{"formula": "Ba2V3O9H", "sg": "P2_1/m, #11", "xc": "r2SCAN+U", "shear modulus G [GPa]": 39.7, "E-modulus [GPa]": 102, "Poisson's ratio σ": 0.29, "density [g/cm^3]": 4.63, "bulk modulus B [GPa]": 81.3, "universal elastic anisotropy (AU)": 0.34}
{"formula": "Mn3Sn(PO4)6", "sg": "P1", "xc": "r2SCAN+U", "shear modulus G [GPa]": 50.7, "E-modulus [GPa]": 121, "Poisson's ratio σ": 0.20, "density [g/cm^3]": 3.36, "bulk modulus B [GPa]": 66.3, "universal elastic anisotropy (AU)": 0.78}
{"formula": "huntite-type terbium aluminum borate", "xc": "r2SCAN", "shear modulus G [GPa]": 90, "E-modulus [GPa]": 237}
{"formula": "NaCaIrH6", "sg": "F-43m", "xc": "r2SCAN", "shear modulus G [GPa]": 32.4, "E-modulus [GPa]": 79.0, "Poisson's ratio σ": 0.22, "density [g/cm^3]": 4.70, "bulk modulus B [GPa]": 47.1, "universal elastic anisotropy (AU)": 0.01}
{"formula": "Cd2Mg2Te3S", "sg": "C2, #5", "xc": "r2SCAN+rVV10", "shear modulus G [GPa]": 14, "E-modulus [GPa]": 39}
{"formula": "SnPdSe4", "sg": "C2/m, #12", "xc": "r2SCAN+rVV10", "shear modulus G [GPa]": 23.6, "E-modulus [GPa]": 60.2, "Poisson's ratio σ": 0.27, "density [g/cm^3]": 6.41, "bulk modulus B [GPa]": 38.0, "universal elastic anisotropy (AU)": 2.7}
{"formula": "FeCaO2", "sg": "R-3m, #166", "xc": "r2SCAN", "shear modulus G [GPa]": 59, "E-modulus [GPa]": 155}
{"formula": "AlSrSiH", "sg": "P3m1, #156", "xc": "r2SCAN", "shear modulus G [GPa]": 44.4, "E-modulus [GPa]": 105, "Poisson's ratio σ": 0.19, "density [g/cm^3]": 3.12, "bulk modulus B [GPa]": 51.8, "universal elastic anisotropy (AU)": 0.86}
{"formula": "NbBa2N3", "sg": "C2/c, #15", "xc": "r2SCAN", "shear modulus G [GPa]": 31.1, "E-modulus [GPa]": 80.8, "Poisson's ratio σ": 0.30, "density [g/cm^3]": 5.62, "bulk modulus B [GPa]": 66.3, "universal elastic anisotropy (AU)": 0.62}
{"formula": "Mn2ScBC", "sg": "Cmcm, #63", "xc": "r2SCAN", "shear modulus G [GPa]": 110, "E-modulus [GPa]": 272, "Poisson's ratio σ": 0.23, "density [g/cm^3]": 5.42, "bulk modulus B [GPa]": 170, "universal elastic anisotropy (AU)": 0.35}
{"formula": "ordered Pt3In0.5Al0.5", "sg": "P4/mmm, #123", "xc": "r2SCAN", "shear modulus G [GPa]": 75.5, "E-modulus [GPa]": 204, "Poisson's ratio σ": 0.35, "density [g/cm^3]": 17.6, "bulk modulus B [GPa]": 231, "universal elastic anisotropy (AU)": 0.41}
{"formula": "Sn3Ca5Sr2N2", "sg": "Cmmm, #65", "xc": "r2SCAN", "shear modulus G [GPa]": 36.4, "E-modulus [GPa]": 86.6, "Poisson's ratio σ": 0.19, "density [g/cm^3]": 4.11, "bulk modulus B [GPa]": 45.9, "universal elastic anisotropy (AU)": 0.23}
{"formula": "SrZnVP2O8", "sg": "P-1, #2", "xc": "r2SCAN+U", "shear modulus G [GPa]": 44.9, "E-modulus [GPa]": 115, "Poisson's ratio σ": 0.29, "density [g/cm^3]": 4.16, "bulk modulus B [GPa]": 86.7, "universal elastic anisotropy (AU)": 0.66}
{"formula": "Pb2(CO3)Cl2", "sg": "P4/mbm", "experimental value": "density 6.133 g/cm³ (phosgenite, 298 K)", "xc": "r2SCAN", "shear modulus G [GPa]": 17.8, "E-modulus [GPa]": 47.2, "Poisson's ratio σ": 0.33, "density [g/cm^3]": 6.09, "bulk modulus B [GPa]": 46.2, "universal elastic anisotropy (AU)": 1.0}
{"formula": "YGaSn2", "sg": "I4/mmm", "xc": "r2SCAN", "shear modulus G [GPa]": 36.5, "E-modulus [GPa]": 92.3, "Poisson's ratio σ": 0.27, "density [g/cm^3]": 6.96, "bulk modulus B [GPa]": 65.5, "universal elastic anisotropy (AU)": 0.59}
{"formula": "Zr5Ti", "sg": "Amm2", "xc": "r2SCAN", "shear modulus G [GPa]": 41.3, "E-modulus [GPa]": 108, "Poisson's ratio σ": 0.31, "density [g/cm^3]": 6.20, "bulk modulus B [GPa]": 97.0, "universal elastic anisotropy (AU)": 0.14}